Crystal & Space group & Theory & K0 [GPa] \\
\hline
ordered Ba0.875Sr0.125TiO3 & #107 & r2SCAN & 117 \\
Ba2Ti5O9 & Pmm2 & r²SCAN+U & 165 \\
InTe2 & C2/m & r²SCAN+rVV10 & 25 \\